Crystal & Symmetry & Method & Sizes of the largest moments within atomic spheres (Ir) [μB] & Sizes of the largest moments within atomic spheres (O) [μB] \\
\hline
IrPdKO6 & P312, #149 & HSE06 & 0.69 & 0.26 \\